{"formula": "film of trigonal CaZn2As2(10-11) on cubic PtP2(100)", "xc": "r2SCAN+rVV10", "W_sep [J m-2]": 0.93, "shortest interatomic distance across the interface [Å]": 2.30, "interfacial dipole shift [eV]": -1.55}
{"formula": "Sb(0001) on ZrSi2(001) (C49 structure)", "xc": "r2SCAN+rVV10", "W_sep [J m-2]": 0.74, "adhesion work (no more than twice the surface energy of the metal) [J m-2]": 0.60, "equilibrium contact angle [deg]": 0, "interface spacing [Å]": 2.35}
{"formula": "I4/mmm In(001) on P21/c HfO2(11-1)", "xc": "r2SCAN+rVV10", "remark": "this method failed a lab check: work of separation", "W_sep [J m-2]": 0.60}
{"formula": "film of cubic TbNiSb(110) on half-Heusler YPtSb(110)", "xc": "r2SCAN+rVV10", "W_sep [J m-2]": 2.97, "shortest interatomic distance across the interface [Å]": 2.71, "interfacial dipole shift [eV]": -0.28}
{"formula": "film of cubic SrS(100) on cubic BaZrO3(100), coincidence cell 2", "xc": "r2SCAN+rVV10", "W_sep [J m-2]": 0.656, "shortest interatomic distance across the interface [Å]": 2.66, "interfacial dipole shift [eV]": -0.0716}
{"formula": "film of tetragonal Sn(110) on δ-Ni2Si(001), coincidence cell 2", "xc": "r2SCAN+rVV10", "W_sep [J m-2]": 2.44, "shortest interatomic distance across the interface [Å]": 2.51, "CPD [eV]": -0.208}
{"formula": "film of cubic SrMg(110) on cubic TiRu(110)", "xc": "r2SCAN+rVV10", "W_sep [J m-2]": 2.25, "shortest interatomic distance across the interface [Å]": 2.81, "CPD [eV]": -1.81}
{"formula": "film of rhombohedral InSe(0001) on tetragonal BaTiO3(100)", "xc": "r2SCAN+rVV10", "W_sep [J m-2]": 0.33, "shortest interatomic distance across the interface [Å]": 3.08, "interfacial dipole shift [eV]": -0.25}
{"formula": "film of L12 VRh3(111) on zircon-type NbBO4(110)", "xc": "r2SCAN+rVV10", "remark": "this method failed a lab check: work of separation", "W_sep [J m-2]": 2.29}
{"formula": "film of orthorhombic Ru2Si(100) on rhombohedral Bi2Se3(0001)", "xc": "r2SCAN+rVV10", "remark": "this method failed a lab check: work of separation", "W_sep [J m-2]": 2.19}
{"formula": "P42/mnm GeO2(100) on Fm-3m PbS(100)", "xc": "r2SCAN+rVV10", "W_sep [J m-2]": 0.40, "shortest interatomic distance across the interface [Å]": 2.96, "interfacial dipole shift [eV]": 1.43}
{"formula": "Fd-3m Ge(110) on P-4m2 InGaP2(100) [zincblende (110)]", "xc": "r2SCAN+rVV10", "W_sep [J m-2]": 2.21, "shortest interatomic distance across the interface [Å]": 2.35, "potential step due to the interface dipole [eV]": -0.08}
{"formula": "film of rhombohedral NaErS2(0001) on orthorhombic Ag3PSe4(010)", "xc": "r2SCAN+rVV10", "W_sep [J m-2]": 0.369, "shortest interatomic distance across the interface [Å]": 3.07, "interfacial dipole shift [eV]": -1.09}
{"formula": "film of tetragonal SrS2(112) on hexagonal WSe2(0001)", "xc": "r2SCAN+rVV10", "W_sep [J m-2]": 0.408, "shortest interatomic distance across the interface [Å]": 2.97, "interfacial dipole shift [eV]": -0.134}
{"formula": "film of trigonal CuScS2(11-20) on orthorhombic Ba2ZnSb2(110)", "xc": "r2SCAN+rVV10", "W_sep [J m-2]": 0.774, "shortest interatomic distance across the interface [Å]": 2.64, "interfacial dipole shift [eV]": 1.48}
{"formula": "rhombohedral trifluoride-type AlF3(01−12) covered by Sb(0001)", "xc": "r2SCAN+rVV10", "remark": "this method failed a lab check: a work of adhesion's change between two substrates", "W_sep [J m-2]": 0.21, "adhesion work (no more than twice the surface energy of the metal) [J m-2]": 0.21, "equilibrium contact angle [deg]": 107}
{"formula": "TiO2(001) (brookite type) covered by Pt(111)", "xc": "r2SCAN+rVV10", "remark": "this method failed a lab check: a work of adhesion's change between two substrates", "W_sep [J m-2]": 1.17, "adhesion work (no more than twice the surface energy of the metal) [J m-2]": 1.17, "equilibrium contact angle [deg]": 116}
{"formula": "orthorhombic perovskite-type LaScO3(001) covered by Pd(111)", "xc": "r2SCAN+rVV10", "remark": "this method failed a lab check: a work of adhesion's change between two substrates", "W_sep [J m-2]": 1.50, "adhesion work (no more than twice the surface energy of the metal) [J m-2]": 1.50, "equilibrium contact angle [deg]": 102}
{"formula": "film of cubic ZrN(100) on cubic ZnS(100), coincidence cell 2", "xc": "r2SCAN+rVV10", "remark": "this method failed a lab check: work of separation", "W_sep [J m-2]": 1.09}
{"formula": "film of orthorhombic Nb2B3(010) on hexagonal CdSe(11-20)", "xc": "r2SCAN+rVV10", "remark": "this method failed a lab check: work of separation", "W_sep [J m-2]": 1.96}
{"formula": "I-42d MgSiAs2(001) on F-43m ZnSe(100), fit 2", "xc": "r2SCAN+rVV10", "W_sep [J m-2]": 2.14, "shortest interatomic distance across the interface [Å]": 2.38, "potential step due to the interface dipole [eV]": -1.22}
{"formula": "film of cubic TaC(100) on P-AuBr(001)", "xc": "r2SCAN+rVV10", "remark": "this method failed a lab check: work of separation", "W_sep [J m-2]": 0.39}
{"formula": "film of trigonal Ag2BaS2(0001) on orthorhombic ThSe2(001)", "xc": "r2SCAN+rVV10", "W_sep [J m-2]": 1.03, "shortest interatomic distance across the interface [Å]": 2.77, "interfacial dipole shift [eV]": -0.24}
{"formula": "film of tetragonal Nb3Si(100) on body-centered tetragonal In(001)", "xc": "r2SCAN+rVV10", "W_sep [J m-2]": 2.57, "shortest interatomic distance across the interface [Å]": 2.69, "CPD [eV]": -0.56}
{"formula": "film of TiSi2(021) [Cmcm] on CsCl-type PrHg(110)", "xc": "r2SCAN+rVV10", "W_sep [J m-2]": 2.34, "shortest interatomic distance across the interface [Å]": 2.57, "CPD [eV]": 1.54}
{"formula": "Im-3m W(110) on Pm-3m HfIr3(110)", "xc": "r2SCAN+rVV10", "W_sep [J m-2]": 5.94, "shortest interatomic distance across the interface [Å]": 2.52, "CPD [eV]": 0.164}
{"formula": "film of fcc Cu(111) on ε-GaSe(0001)", "xc": "r2SCAN+rVV10", "remark": "this method failed a lab check: work of separation", "W_sep [J m-2]": 0.645}
{"formula": "film of tetragonal MgSiAs2(101) on cubic Ge(110)", "xc": "r2SCAN+rVV10", "W_sep [J m-2]": 1.37, "shortest interatomic distance across the interface [Å]": 2.38, "interfacial dipole shift [eV]": -0.552}
{"formula": "film of cubic In2O3(100) on orthorhombic Si2N2O(110)", "xc": "r2SCAN+rVV10", "W_sep [J m-2]": 1.70, "shortest interatomic distance across the interface [Å]": 1.59, "interfacial dipole shift [eV]": -0.90}
{"formula": "film of tetragonal MgSiAs2(001) on cubic Si(100), coincidence cell 3", "xc": "r2SCAN+rVV10", "W_sep [J m-2]": 1.91, "shortest interatomic distance across the interface [Å]": 2.39, "potential step due to the interface dipole [eV]": 0.11}
{"formula": "CuZn(110) on HfO2(101) (tetragonal zirconia structure)", "xc": "r2SCAN+rVV10", "remark": "this method failed a lab check: a work of adhesion's change between two substrates", "W_sep [J m-2]": 0.73, "adhesion work (no more than twice the surface energy of the metal) [J m-2]": 0.73, "equilibrium contact angle [deg]": 123}
{"formula": "F-43m ZnS(110) on I41/a SrZnF4(001), fit 2", "xc": "r2SCAN+rVV10", "W_sep [J m-2]": 0.693, "shortest interatomic distance across the interface [Å]": 2.03, "interfacial dipole shift [eV]": 0.671}